At the r2SCAN meta-GGA level, the (101̄1) surface of TaTiC₂ (R3̄m, No. 166) (outermost layer Ti, subsurface C) shows a work function of 3.15 eV.

As measured, unstrained AgGaO2 (α, R-3m) has a band gap of 2.4 eV. According to HSE06 hybrid DFT, α-silver gallate (R3̄m, No. 166) (+2.25% biaxial strain in the (0001) plane) has a calculated band gap of 1.99 eV.

According to HSE06 hybrid DFT, η-Mn3N2 (I4/mmm) has a calculated band gap of 0.00 eV.

According to PBEsol+SOC, In₂Hg₂Sr (I4/mmm, No. 139) has an electron phonon coupling lambda of 0.49, a three lowest branches share of lambda of 41 %, a superconducting temperature of 0.41 K, a superconducting temperature anisotropic of 0.41 K, a superconducting temperature by McMillan's formula of 0.49 K and a superconducting temperature by Allen and Dynes formula of 0.50 K.

At the r2SCAN meta-GGA level, Sr2Rh12Ge7 (P-6) shows a mean Bader basin volume (Sr) of 16.4 Å³, a mean Bader basin volume (Rh) of 17.2 Å³ and a mean Bader basin volume (Ge) of 13.8 Å³.

At the r2SCAN meta-GGA level, Ir₂Dy₇Te₂ (Imm2, No. 44) shows a resistivity times mean free path along worst axis of 98.5 ×10⁻¹⁶ Ω m².

According to r2SCAN+U, VNaRb₂F₆ (R3̄m, No. 166) has a magnetisation of 0.15 T.

At the r2SCAN+rVV10 level, CdMg₂SeS₂ (Cmc2₁, No. 36) shows a field gradient Vzz (Mg) of 0.36 ×10²¹ V/m², a field gradient's asymmetry (Mg) of 0.12, a quadrupole coupling size (Mg) of 1.72 MHz, a highest NQR line (Mg) of 0.514 MHz, a field gradient Vzz (Cd) of 1.78 ×10²¹ V/m² and a field gradient's asymmetry (Cd) of 0.88.

According to r2SCAN meta-GGA, Ga₂VTi₃ (Cmmm, No. 65) (remark: metallic, and in good metals electrons carry most of the heat) has a bulk over shear modulus of 1.86, a longitudinal sound speed of 5.85 km/s, a transverse sound speed of 3.27 km/s, a mean sound speed of 3.64 km/s, a Debye temperature of 434 K and a minimum lattice thermal conductivity of 1.1 W/(m K).

According to r2SCAN with HSE06 band edges, Mg on Y's site in Y3InO6 (R-3) (remark: further charges may be stable) has an emission width at 300 K (electron capture at charge 0) of 0.63 eV.

As measured, KH3Se2O6 (Pbcn) has a formation enthalpy of -1329.1 kJ/mol (polycrystal, 298.15 K, solution calorimetry). At the r2SCAN+rVV10 level, potassium trihydrogen selenite (Pbcn, No. 60) shows an energy of formation of -1.13 eV/atom.

At the r2SCAN meta-GGA level, MnWB₂ (Amm2, No. 38) shows an elastic constant (C44) of 199 GPa, an elastic constant (C55) of 203 GPa and an elastic constant (C66) of 237 GPa.